Computed values

Task: estimate the r2SCAN+rVV10 result for AlAgBa2S4 (P2_1/c, monoclinic).
Answer: Ag RMS displacement per axis at 298 K 0.140 angstrom, Ba RMS displacement per axis at 298 K 0.114 angstrom, Al RMS displacement per axis at 298 K 0.097 angstrom and S RMS displacement per axis at 298 K 0.120 angstrom

Task: estimate the hybrid DFT (HSE06) result for Al on Y's site next to Si on Y's site in cubic Y2O3 (Ia-3) (remark: some electrons of Al_Y–Si_Y(-2) may be the host's own).
Answer: M_tot (q = -2) 1 Bohr magnetons

Q: What does DFT (r2SCAN) give for In2CuNi3Zr2 (P3m1, trigonal)?
A: The number of electrons in occupied 5s states per In atom is 1.2, the occupied In 5s band center relative to the Fermi level is -6.49 eV, the number of electrons in occupied 5p states per In atom is 2.6 and the occupied In 5p band center relative to the Fermi level is -2.98 eV.

Task: estimate the r2SCAN shifted to the HSE06 gap result for Hf2SrF10 (C2/c, monoclinic).
Answer: n∞ 1.49, high-frequency dielectric constant ε∞ 2.23, 589 nm refractive index 1.50, double refraction at long wavelengths 0.014, optical anisotropy Δn (589 nm) 0.015 and Abbe no. 95